Computed values

Ho2O2Se in P-3m1, no. 164, electrons by r2SCAN + SOC → highest power factor over relaxation time (300 K) 6.7 ×10¹⁰ W/(m K² s), highest power factor over relaxation time (600 K) 22 ×10¹⁰ W/(m K² s), highest power factor over relaxation time (900 K) 40 ×10¹⁰ W/(m K² s)
In2S3 in Imm2, no. 44, holes by HSE06 + SOC → highest power factor over relaxation time (300 K) 11 ×10¹⁰ W/(m K² s), highest power factor over relaxation time (600 K) 22 ×10¹⁰ W/(m K² s), highest power factor over relaxation time (900 K) 30 ×10¹⁰ W/(m K² s)
Ge2MgSe3 in Immm, no. 71, electrons by HSE06 + SOC → highest power factor over relaxation time (300 K) 32 ×10¹⁰ W/(m K² s), highest power factor over relaxation time (600 K) 93 ×10¹⁰ W/(m K² s), highest power factor over relaxation time (900 K) 160 ×10¹⁰ W/(m K² s)
C20H26O16Zn2 in P-1, holes by r2SCAN + SOC (remark: The holes are so heavy that they may hop rather than move in bands, which the calculation assumes) → highest power factor over relaxation time (300 K) 6.0 ×10¹⁰ W/(m K² s), highest power factor over relaxation time (600 K) 6.1 ×10¹⁰ W/(m K² s), highest power factor over relaxation time (900 K) 5.4 ×10¹⁰ W/(m K² s)
HgSe2Zn in P-4m2, no. 115, holes by HSE06 + SOC → highest power factor over relaxation time (with a coefficient of at least 100 microvolt per K, 300 K) 5.8 ×10¹⁰ W/(m K² s), highest power factor over relaxation time (with a coefficient of at least 100 microvolt per K, 600 K) 20 ×10¹⁰ W/(m K² s)
BaMgBiF in P4/nmm, holes by HSE06 + SOC → highest power factor over relaxation time (300 K) 5.5 ×10¹⁰ W/(m K² s), highest power factor over relaxation time (600 K) 16 ×10¹⁰ W/(m K² s), highest power factor over relaxation time (900 K) 28 ×10¹⁰ W/(m K² s)
CdCsN3O6 in R3, no. 146, electrons by HSE06 + SOC (remark: The electrons are so heavy that they may hop rather than move in bands, which the calculation assumes) → highest power factor over relaxation time (300 K) 9.3 ×10¹⁰ W/(m K² s), highest power factor over relaxation time (600 K) 9.1 ×10¹⁰ W/(m K² s), highest power factor over relaxation time (900 K) 7.6 ×10¹⁰ W/(m K² s)
C16H22CdN4O8 in P-1, no. 2, electrons by r2SCAN + SOC → highest power factor over relaxation time (300 K) 13 ×10¹⁰ W/(m K² s), highest power factor over relaxation time (600 K) 20 ×10¹⁰ W/(m K² s), highest power factor over relaxation time (900 K) 22 ×10¹⁰ W/(m K² s)
I4InLiO12 in P-1, no. 2, electrons by r2SCAN + SOC → highest power factor over relaxation time (300 K) 7.0 ×10¹⁰ W/(m K² s), highest power factor over relaxation time (600 K) 14 ×10¹⁰ W/(m K² s), highest power factor over relaxation time (900 K) 18 ×10¹⁰ W/(m K² s)
Y3ScO6 in Ia-3, holes by HSE06 + SOC (remark: The holes are so heavy that they may hop rather than move in bands, which the calculation assumes) → highest power factor over relaxation time (300 K) 14 ×10¹⁰ W/(m K² s), highest power factor over relaxation time (600 K) 16 ×10¹⁰ W/(m K² s), highest power factor over relaxation time (900 K) 17 ×10¹⁰ W/(m K² s)
SnTe4Y2 in C2/m, no. 12, holes by HSE06 + SOC → highest power factor over relaxation time (300 K) 3.5 ×10¹⁰ W/(m K² s), highest power factor over relaxation time (600 K) 12 ×10¹⁰ W/(m K² s), highest power factor over relaxation time (900 K) 23 ×10¹⁰ W/(m K² s)
CuGa3As2Te2 in P-4m2, electrons by HSE06 + SOC → highest power factor over relaxation time (with a coefficient of at least 100 microvolt per K, 300 K) 4.6 ×10¹⁰ W/(m K² s), highest power factor over relaxation time (with a coefficient of at least 100 microvolt per K, 600 K) 15 ×10¹⁰ W/(m K² s), highest power factor over relaxation time (with a coefficient of at least 100 microvolt per K, 900 K) 46 ×10¹⁰ W/(m K² s)
ClDyH2O2 in P21/m, no. 11, electrons by r2SCAN + SOC → highest power factor over relaxation time (300 K) 4.3 ×10¹⁰ W/(m K² s), highest power factor over relaxation time (600 K) 12 ×10¹⁰ W/(m K² s), highest power factor over relaxation time (900 K) 22 ×10¹⁰ W/(m K² s)
GeInO3 in P-31m, no. 162, holes by r2SCAN + SOC → highest power factor over relaxation time (300 K) 13 ×10¹⁰ W/(m K² s), highest power factor over relaxation time (600 K) 39 ×10¹⁰ W/(m K² s), highest power factor over relaxation time (900 K) 59 ×10¹⁰ W/(m K² s)
Ag2HgS3SnTe in Cm, no. 8, holes by HSE06 + SOC → highest power factor over relaxation time (300 K) 15 ×10¹⁰ W/(m K² s), highest power factor over relaxation time (600 K) 32 ×10¹⁰ W/(m K² s), highest power factor over relaxation time (900 K) 45 ×10¹⁰ W/(m K² s)
GaNb2Rh2Sb in I-42d, no. 122, holes by r2SCAN + SOC (remark: The undoped crystal's own electrons and holes change the coefficient by 10 μV/K or more up to 10¹⁸ per cm³ at 600 K and up to 10¹⁹ at 900 K, and the second set's often at heavier doping and lower temperature too. Those values, of which some even have their sign reversed, hang on the gap, and on giving electrons and holes the same relaxation time. HSE06 gives these bands a gap of 0.91 eV) → highest power factor over relaxation time (300 K) 9.7 ×10¹⁰ W/(m K² s), highest power factor over relaxation time (600 K) 27 ×10¹⁰ W/(m K² s), highest power factor over relaxation time (900 K) 42 ×10¹⁰ W/(m K² s)
Ag2GeS3 in Cmc21, holes by r2SCAN + SOC (remark: The undoped crystal's own electrons and holes change the coefficient by 10 μV/K or more up to 10¹⁸ per cm³ at 900 K, and the second set's often at heavier doping and lower temperature too. Those values hang on the gap, and on giving electrons and holes the same relaxation time. r2SCAN usually makes a gap too narrow. HSE06 gives these bands a gap of 1.62 eV) → highest power factor over relaxation time (300 K) 7.0 ×10¹⁰ W/(m K² s), highest power factor over relaxation time (600 K) 18 ×10¹⁰ W/(m K² s), highest power factor over relaxation time (900 K) 30 ×10¹⁰ W/(m K² s)
A-type Pr2O3 in P-3m1, electrons by r2SCAN + SOC → highest power factor over relaxation time (300 K) 7.0 ×10¹⁰ W/(m K² s), highest power factor over relaxation time (600 K) 23 ×10¹⁰ W/(m K² s), highest power factor over relaxation time (900 K) 44 ×10¹⁰ W/(m K² s)
O11Zr6 in Pmm2, no. 25, holes by HSE06 + SOC → highest power factor over relaxation time (300 K) 4.1 ×10¹⁰ W/(m K² s), highest power factor over relaxation time (600 K) 7.7 ×10¹⁰ W/(m K² s), highest power factor over relaxation time (900 K) 12 ×10¹⁰ W/(m K² s)
O4SnZr in I41/a, no. 88, electrons by r2SCAN + SOC → highest power factor over relaxation time (with a coefficient of at least 100 microvolt per K, 300 K) 2.9 ×10¹⁰ W/(m K² s), highest power factor over relaxation time (with a coefficient of at least 100 microvolt per K, 600 K) 7.9 ×10¹⁰ W/(m K² s)
BiInO3 in Pnma, no. 62, holes by r2SCAN + SOC → highest power factor over relaxation time (300 K) 12 ×10¹⁰ W/(m K² s), highest power factor over relaxation time (600 K) 24 ×10¹⁰ W/(m K² s), highest power factor over relaxation time (900 K) 29 ×10¹⁰ W/(m K² s)
As4CdIn4Se in R3m, no. 160, electrons by HSE06 + SOC → highest power factor over relaxation time (300 K) 0.70 ×10¹⁰ W/(m K² s), highest power factor over relaxation time (600 K) 2.0 ×10¹⁰ W/(m K² s), highest power factor over relaxation time (900 K) 3.7 ×10¹⁰ W/(m K² s)
cotunnite-type BaF2, holes by HSE06 + SOC (remark: The holes are so heavy that they may hop rather than move in bands, which the calculation assumes) → highest power factor over relaxation time (300 K) 14 ×10¹⁰ W/(m K² s), highest power factor over relaxation time (600 K) 17 ×10¹⁰ W/(m K² s), highest power factor over relaxation time (900 K) 17 ×10¹⁰ W/(m K² s)
B2BaO7Sb2 in R32, no. 155, holes by HSE06 + SOC → highest power factor over relaxation time (300 K) 4.3 ×10¹⁰ W/(m K² s), highest power factor over relaxation time (600 K) 10 ×10¹⁰ W/(m K² s), highest power factor over relaxation time (900 K) 15 ×10¹⁰ W/(m K² s)
ClO3Tl in R3m, no. 160, electrons by HSE06 + SOC → highest power factor over relaxation time (300 K) 18 ×10¹⁰ W/(m K² s), highest power factor over relaxation time (600 K) 52 ×10¹⁰ W/(m K² s), highest power factor over relaxation time (900 K) 77 ×10¹⁰ W/(m K² s)
Sb2SnTe4 in R-3m, no. 166, electrons by r2SCAN + SOC (remark: The undoped crystal's own electrons and holes change the coefficient by 10 μV/K or more up to 10¹⁸ per cm³ at 300 K, up to 10¹⁹ at 600 K and up to 10²⁰ at 900 K, and the second set's often at heavier doping and lower temperature too. Those values, of which some even have their sign reversed, hang on the gap, and on giving electrons and holes the same relaxation time. r2SCAN usually makes a gap too narrow. HSE06 gives these bands a gap of 0.12 eV) → highest power factor over relaxation time (300 K) 31 ×10¹⁰ W/(m K² s), highest power factor over relaxation time (900 K) 120 ×10¹⁰ W/(m K² s)
CoAsS in Pmn21, electrons by HSE06 + SOC → highest power factor over relaxation time (300 K) 14 ×10¹⁰ W/(m K² s), highest power factor over relaxation time (600 K) 48 ×10¹⁰ W/(m K² s), highest power factor over relaxation time (900 K) 87 ×10¹⁰ W/(m K² s)
monoclinic AsSi, electrons by r2SCAN + SOC (remark: The undoped crystal's own electrons and holes change the coefficient by 10 μV/K or more up to 10¹⁸ per cm³ at 900 K, and the second set's often at heavier doping and lower temperature too. Those values hang on the gap, and on giving electrons and holes the same relaxation time. r2SCAN usually makes a gap too narrow. HSE06 gives these bands a gap of 1.52 eV) → highest power factor over relaxation time (300 K) 24 ×10¹⁰ W/(m K² s), highest power factor over relaxation time (600 K) 67 ×10¹⁰ W/(m K² s), highest power factor over relaxation time (900 K) 110 ×10¹⁰ W/(m K² s)
Cu2HgSSe3Sn in Cm, no. 8, electrons by HSE06 + SOC → highest power factor over relaxation time (with a coefficient of at least 100 microvolt per K, 600 K) 2.9 ×10¹⁰ W/(m K² s), highest power factor over relaxation time (with a coefficient of at least 100 microvolt per K, 900 K) 5.8 ×10¹⁰ W/(m K² s)
Al4Bi2O9 in Pbam, no. 55, holes by r2SCAN + SOC → highest power factor over relaxation time (300 K) 12 ×10¹⁰ W/(m K² s), highest power factor over relaxation time (600 K) 25 ×10¹⁰ W/(m K² s), highest power factor over relaxation time (900 K) 28 ×10¹⁰ W/(m K² s)
orthorhombic LaInO3 in Pnma, holes by r2SCAN + SOC → highest power factor over relaxation time (300 K) 17 ×10¹⁰ W/(m K² s), highest power factor over relaxation time (600 K) 29 ×10¹⁰ W/(m K² s), highest power factor over relaxation time (900 K) 31 ×10¹⁰ W/(m K² s)
GeO5Sr3 in P4/ncc, no. 130, electrons by r2SCAN + SOC → highest power factor over relaxation time (300 K) 2.6 ×10¹⁰ W/(m K² s), highest power factor over relaxation time (600 K) 7.3 ×10¹⁰ W/(m K² s), highest power factor over relaxation time (900 K) 13 ×10¹⁰ W/(m K² s)